Calculated properties

rhombohedral Zr2Sc3N4 (R-3m, rhombohedral)
functional: SevenNet-l3i5 (machine-learned potential)
conventional cell volume (hexagonal axes): 363.3 Å³
number of formula units Z: 3

trigonal Pt2PdTi3Si3 (P3m1, trigonal)
functional: DFT-r2SCAN
conventional cell volume (9 atoms): 154.9 Å³
volume per atom: 17.21 Å³

orthorhombic YPb3Te4 (Cmmm, orthorhombic)
functional: PET-OMAD-S (machine-learned potential)
remark: doubtful: it relaxed to a cell whose proportions differ from the given one's by over 8%
conventional cell volume: 520.7 Å³
number of atoms in the cell: 16

triclinic Ni9Nb3Ti2Zr (P1, triclinic)
functional: DFT-PBEsol
conventional cell volume (Z = 1): 197.0 Å³

Mn2PdNi5 (Pmmm)
functional: PET-OMat-S (machine-learned potential)
conventional cell volume: 95.27 Å³
number of atoms in the cell: 8

hexagonal Sn3Ti5O (P63/mcm, hexagonal)
functional: DFT-r2SCAN
conventional cell volume: 299.3 Å³
number of atoms in the cell: 18
volume per atom: 16.63 Å³

rhombohedral PbLiF3 (R-3, rhombohedral)
functional: rev-vdW-DF2
conventional cell volume (hexagonal axes, 30 atoms): 418.2 Å³

monoclinic ZnSiS3 (Cc, monoclinic)
functional: SevenNet-l3i5 (machine-learned potential)
conventional cell volume (20 atoms): 435.5 Å³

tetragonal Pd6HfSc (P4/mmm, tetragonal)
functional: DFT-r2SCAN
conventional cell volume (8 atoms): 126.0 Å³

BiInTe3 (P21/m)
functional: PET-OMat-S+D3(BJ) (machine-learned potential)
conventional cell volume (Z = 2): 377.0 Å³

triclinic C10H16Cl2N4O3 (P-1, triclinic)
functional: r2SCAN+rVV10
conventional cell volume (Z = 2): 682.5 Å³

trigonal Mg5BaSb4 (P-3m1, trigonal)
functional: DFT-r2SCAN
conventional cell volume: 293.2 Å³
number of formula units Z: 1